DFT results

ZrTe$_3$I$_2$O$_{18}$ in P-3, No. 147 was studied in diffusion Monte Carlo on cohesion (with LDA's fixed nodes, against r2SCAN), where its DMC correction to the cohesive energy equals -0.30 eV per atom.
Within diffusion Monte Carlo on cohesion (with LDA's fixed nodes, against r2SCAN+rVV10), PbSb2O6-type calcium metaantimonate in P-31m, No. 162 is found to have a DMC correction to the cohesive energy of -0.09 eV per atom.
Within diffusion Monte Carlo on cohesion (with LDA's fixed nodes, against r2SCAN+rVV10), CaBeAsH in P3m1 is found to have a DMC correction to the cohesive energy of -0.31 eV per atom.
Within diffusion Monte Carlo on cohesion (with LDA's fixed nodes, against r2SCAN), monoclinic sodium hexachlorozirconate is found to have a DMC correction to the cohesive energy of 0.07 eV per atom.
Within diffusion Monte Carlo on cohesion (with LDA's fixed nodes, against r2SCAN), Be$_{28}$Al$_3$C$_{14}$N$_3$ in Imm2, No. 44 is found to have a DMC correction to the cohesive energy of -0.28 eV per atom.
Cs$_3$BO$_3$ (cesium orthoborate) in P6$_3$/m, No. 176 was studied in diffusion Monte Carlo on cohesion (with LDA's fixed nodes, against r2SCAN+rVV10), where its DMC correction to the cohesive energy equals -0.16 eV per atom.
Be$_6$AsP$_3$ in P4$_2$/nmc, No. 137 was studied in diffusion Monte Carlo on cohesion (with LDA's fixed nodes, against r2SCAN+rVV10), where its DMC correction to the cohesive energy equals -0.42 eV per atom.